DFT results

Compound & Symmetry & Case & Theory & Remark & Energy cost of swapping two nearby atoms [eV] \\
\hline
Al$_{3}$GaN$_{4}$ & P$\bar{4}$3m & Al–Ga exchange defect, charge: 0 & r²SCAN & - & 0.01 \\
Ti$_{6}$C$_{5}$ & C2/m & C–Ti exchange defect, charge: 0 & r²SCAN & ends as another defect, in which an exchanged atom lies far from the site that it was given & 12.33 \\